DFT results

With r²SCAN, we obtain for La3CoAg2 (space group Cmmm, orthorhombic) a bare intraband plasma frequency ħω_p of 2.93 eV, a lowest bare plasma energy over all polarisations of 2.85 eV, a lowest plasmon energy of 10.57 eV, a LSPR quality factor −ε′/ε″ (λ = 633 nm) of 0.34, a total solar absorptance of an opaque surface of 37 % and a luminous transmittance T_lum for a 10 nm thin film of 26 %.
Calculations on Tl2BiP2S7 (space group C2/c, monoclinic) with r²SCAN0 yield a formation energy of -0.49 eV atom⁻¹.
Calculations on LaCu3Se3 (space group R-3, rhombohedral) with r²SCAN yield an occupied Se 4p band center relative to the valence band maximum of -3.70 eV.
Calculations on Ti2MoGe (space group P4/mmm) with r²SCAN yield an absorption cross section per unit volume of a small sphere in water from 400 to 700 nm of 9.3 μm²/μm³ and an absorption cross section per unit volume of a small sphere in water from 700 to 1350 nm of 3.9 μm²/μm³.